Calculated properties

| Compound | Space group | Theory | Remark | Result |
|---|---|---|---|---|
| Cs2ZrSe3 | Cmcm, no. 63 | r²SCAN+rVV10 | - | cell volume V 883.4 Å³; number of formula units Z 4 |
| CrCu5 | Cmmm, no. 65 | MACE-MPA-0 (machine-learned potential) | not the ground state | cell volume V 150.7 Å³; number of formula units Z 2; volume per atom 12.56 Å³ |